Calculated properties

compound & symmetry & method & average atomic basin volume of scandium from Bader analysis [Å^3] & average atomic basin volume of ruthenium from Bader analysis [Å^3] & average atomic basin volume of germanium from Bader analysis [Å^3] \\
\hline
Sc$_5$Ru$_4$Ge & P4/mmm, No. 123 & DFT-r2SCAN & 10.2 & 23.1 & 23.4 \\